| crystal | symmetry | method | remark | result |
|---|---|---|---|---|
| Li₄FePo₃O₁₂ | P2 | DFT (r2SCAN) | - | total magnetic moment 0.00 μB per formula unit |
| pyrite-type RhTe₂ | - | DFT (r2SCAN) | - | total magnetic moment per formula unit 0.00 μB |
| LaY2Ni | Pnma | DFT (r2SCAN) | - | net magnetic moment 1.0 μB/formula unit |
| AgSbTe2 | R-3m | r2SCAN+rVV10 | - | net magnetic moment 0.00 μB/formula unit |
| LiCa₃YO₅ | C2 | DFT (r2SCAN) | - | magnetic moment per formula unit 0.00 μB |
| alpha-MnS | - | BEEF-vdW | in its own antiferromagnetic order | magnetic moment 0.00 μB per formula unit |
| BaPb | Cmcm | DFT-PBE | - | net magnetic moment per f.u. 0.00 μB |
| double perovskite Ca₃WO₆ | - | hybrid DFT (HSE06) | - | magnetic moment 0.00 μB per formula unit |